Simulation summary

* Ge6NiTm2 [Cmce, No. 64]: r2SCAN meta-GGA (remark: 4f moments left out) net magnetic moment 0.00 μB/formula unit
* BaBiRb [P-62m, No. 189]: r2SCAN meta-GGA total magnetic moment per formula unit 0.00 μB
* MnRh3Sc2 [Cmmm, No. 65]: DFT (PBEsol) total magnetic moment 4.39 μB per formula unit
* Mg2CrCo5B2 [P4/mbm]: DFT (PBE) (remark: another spin order may be lower) magnetic moment 1.25 μB/formula unit
* IrNiPdRuYZn [P3m1, No. 156]: r2SCAN meta-GGA (remark: the magnetic order is undecided) magnetic moment 0.08 μB/formula unit
* GaO6OsSr2 [Fm-3m, No. 225]: DFT (PBEsol) (remark: not the ground state) total spin moment 2.81 μB per formula unit
* BiO6Pb2V [P4/mmm, No. 123]: HSE06 hybrid DFT (remark: not the ground state) net moment 1.06 μB per formula unit
* L12 Pt3Mn [Pm-3m]: DFT (PBE) net magnetic moment per formula unit 4.21 μB
* BaBPO5 [P3121]: r2SCAN meta-GGA magnetic moment 0.00 μB/formula unit
* O6Rh2W [Pbcn, No. 60]: r²SCAN+U magnetic moment 0.00 μB/formula unit
* H2OSi [I-4, No. 82]: r²SCAN+D4 net magnetic moment 0.00 μB/formula unit
* BaO6V2 [C222, No. 21]: r2SCAN meta-GGA total magnetic moment 0.00 μB/formula unit
* Al3BiLa2O9 [P-3c1, No. 165]: BEEF-vdW magnetic moment 0.00 μB/formula unit
* Ir3Ni2Sr [P6/mmm, No. 191]: r2SCAN meta-GGA net moment per formula unit 0.00 μB
* Mo2O3 [R-3c, No. 167]: r²SCAN+U net magnetic moment per formula unit 0.00 μB
* Ba2Cd [I4/mmm, No. 139]: r2SCAN meta-GGA net magnetic moment per formula unit 0.00 μB